First-principles data

r2SCAN+rVV10 predicts that orthorhombic YAgNpS4 (#74) has a formation energy per atom of -1.65 eV atom⁻¹. r2SCAN meta-GGA predicts that trigonal K3NaOs2O8 (#164) has a volume per atom of 16.8 Å3/atom. r2SCAN+U+rVV10 gives monoclinic KCdCoCl5 (#15) a volume per atom of 26.4 Å3/atom. r2SCAN with HSE06 band edges gives a Ga antisite on the Ca site (Ga(Ca)) in monoclinic Ca3Ga2N4 (#15) (4e site (0, 0.1, 0.25)) a ZPL energy for hole capture by the 0 charge state of 2.07 eV, a Franck–Condon relaxation energy on hole trapping by the 0 charge state of 0.80 eV, a mean energy of the phonons coupled to hole capture by a centre of charge 0 of 49 meV, a Huang–Rhys factor (lower bound) for hole capture in the 0 charge state of 16.3, a classical barrier for nonradiative hole capture in charge state 0 of 0.50 eV and an emission peak energy for radiative hole capture in charge state 0 of 1.26 eV.